Computed values

When Na2Ga2GeO6 [C2/m] is calculated with r2SCAN with HSE06 band edges, the p-type limit of E<sub>F</sub> − E<sub>V</sub> is 2.38 eV and the n-type Fermi-level limit below the conduction band edge is 1.16 eV.